1. MgZn6Se5Te2 (space group R3m, #160), V(Se)^0 (site 5 of 5), 42 atoms/cell: HSE06 mean outward displacement of first-shell atoms from the defect site -0.233 Å, largest displacement magnitude among host-lattice atoms 0.688 Å
2. Zr6GeSb2 (space group P31m, #157), V(Sb)^0, 27 atoms/cell: r2SCAN mean outward displacement of first-shell atoms from the defect site -0.031 Å, largest displacement magnitude among host-lattice atoms 0.229 Å
3. CsRbAg2HfSe4 (space group P2, #3), V(Ag)^0 (site 1 of 2), 36 atoms/cell: r2SCAN mean outward displacement of first-shell atoms from the defect site 0.021 Å, largest displacement magnitude among host-lattice atoms 0.204 Å
4. U2N2S (space group P-3m1, #164), V(U)^0, 30 atoms/cell: PBEsol mean outward displacement of first-shell atoms from the defect site 0.254 Å, largest displacement magnitude among host-lattice atoms 0.265 Å
5. Mg2CdZn5O8 (space group P3m1, #156), Cd(Mg)^0 (site 2 of 2), 48 atoms/cell: HSE06 mean outward displacement of first-shell atoms from the defect site 0.185 Å, largest displacement magnitude among host-lattice atoms 0.187 Å
6. Cu2HgBr3I (space group Cm, #8), V(Br)^0 (site 1 of 2), 35 atoms/cell: r2SCAN mean outward displacement of first-shell atoms from the defect site -0.633 Å, largest displacement magnitude among host-lattice atoms 2.510 Å
7. W2Mo2SSe7 (space group P3m1), neutral Mo vacancy (next to 6 Se), 36-atom cell: r²SCAN+D3(BJ) mean outward displacement of first-shell atoms from the defect site 0.000 Å, largest displacement magnitude among host-lattice atoms 0.021 Å
8. BeCu2Cl4 (space group I-42m, #121), V(Cu)^0, 35 atoms/cell: r2SCAN mean outward displacement of first-shell atoms from the defect site -0.018 Å, largest displacement magnitude among host-lattice atoms 0.103 Å
9. Y4Rh3Bi8 (space group P-4m2, #115), Y(Bi)^0 (site 2 of 4), 30 atoms/cell: r2SCAN mean outward displacement of first-shell atoms from the defect site 0.033 Å, largest displacement magnitude among host-lattice atoms 0.261 Å
10. MgCdIn4O8 (space group R3m, #160), V(O)^0 (next to 3 In and 1 Mg), 28 atoms/cell: r2SCAN mean outward displacement of first-shell atoms from the defect site 0.063 Å, largest displacement magnitude among host-lattice atoms 0.353 Å
11. Ba2LaNbO6 (space group R-3, #148), V(Ba)^0, 30 atoms/cell: r2SCAN mean outward displacement of first-shell atoms from the defect site 0.248 Å, largest displacement magnitude among host-lattice atoms 0.985 Å
12. Cd3ZnS3Se (space group Amm2, #38), V(S)^0 (next to 3 Cd and 1 Zn), 32 atoms/cell: HSE06 mean outward displacement of first-shell atoms from the defect site -0.176 Å, largest displacement magnitude among host-lattice atoms 0.722 Å
13. Na2CdSnO4 (space group P2/m, #10), Sn(Cd)^0, 32 atoms/cell: r2SCAN mean outward displacement of first-shell atoms from the defect site -0.165 Å, largest displacement magnitude among host-lattice atoms 0.179 Å
14. BaCuSi (space group P213, #198), Cu(Si)^0, 24 atoms/cell: r2SCAN mean outward displacement of first-shell atoms from the defect site 0.141 Å, largest displacement magnitude among host-lattice atoms 0.144 Å
15. Ga6Al2AsSb7 (space group P3m1, #156), Ga(Al)^0 (site 1 of 2), 48 atoms/cell: r2SCAN mean outward displacement of first-shell atoms from the defect site -0.012 Å, largest displacement magnitude among host-lattice atoms 0.012 Å
16. CaMg2Au2 (space group P4/mmm, #123), Mg(Au)^0, 30 atoms/cell: r2SCAN mean outward displacement of first-shell atoms from the defect site 0.079 Å, largest displacement magnitude among host-lattice atoms 0.134 Å
17. Sr2PdNi3As4 (space group P-4m2), neutral Ni vacancy (4-fold site), 30-atom cell: r2SCAN mean outward displacement of first-shell atoms from the defect site 0.170 Å, largest displacement magnitude among host-lattice atoms 0.191 Å
18. Ga3B5N4As4 (space group Cm, #8), Ga(As)^0 (site 4 of 4), 32 atoms/cell: r2SCAN (remark: doubtful: the result may have an error that comes from the set-up or the analysis) mean outward displacement of first-shell atoms from the defect site 0.216 Å
19. Zn3GaAlN4 (space group Cc, #9), V(N)^0 (site 1 of 4), 36 atoms/cell: r2SCAN mean outward displacement of first-shell atoms from the defect site -0.108 Å, largest displacement magnitude among host-lattice atoms 0.297 Å